Task: estimate the r2SCAN meta-GGA result for LaZn2In (Pmma).
Answer: nearest neighbours (Zn–Zn) 2.63 Å, nearest neighbours (Zn–In) 2.86 Å and nearest neighbours (La–Zn) 3.10 Å

Task: estimate the r2SCAN meta-GGA result for monoclinic Pr4(SeO3)2(SeO4)F6 (C2/c, no. 15).
Answer: nearest neighbours (Se–O) 1.64 Å and nearest neighbours (Pr–F) 2.37 Å

Q: What does r²SCAN+rVV10 give for monoclinic Rb3NaCe2Se6 (C2/m, no. 12)?
A: The nearest neighbours (Ce–Se) is 2.87 Å, the nearest neighbours (Na–Se) is 3.04 Å and the nearest neighbours (Rb–Se) is 3.33 Å.

Task: estimate the r²SCAN+U+rVV10 result for MnNpCl5 (C2/c).
Answer: nearest neighbours (Mn–Cl) 2.37 Å and nearest neighbours (Np–Cl) 2.73 Å

Q: What does r²SCAN+U+rVV10 give for triclinic Fe(CO3)(SO4) (P-1, no. 2)?
A: The nearest neighbours (C–O) is 1.24 Å, the nearest neighbours (S–O) is 1.47 Å and the nearest neighbours (Fe–O) is 1.96 Å.

Q: What does r2SCAN meta-GGA give for YPtSn (P-62m)?
A: The nearest neighbours (Pt–Sn) is 2.79 Å and the nearest neighbours (Y–Pt) is 3.03 Å.

Q: What does r²SCAN+rVV10 give for RbNa2HfCl8 (P2/m)?
A: The nearest neighbours (Hf–Cl) is 2.45 Å, the nearest neighbours (Na–Cl) is 2.75 Å, the nearest neighbours (Cl–Cl) is 2.80 Å and the nearest neighbours (Rb–Cl) is 3.25 Å.

Task: estimate the r²SCAN+rVV10 result for hexagonal Cs4Li2BiSb (P-6m2, no. 187).
Answer: nearest neighbours (Li–Bi) 3.16 Å, nearest neighbours (Li–Sb) 3.16 Å, nearest neighbours (Cs–Sb) 3.79 Å and nearest neighbours (Cs–Bi) 3.82 Å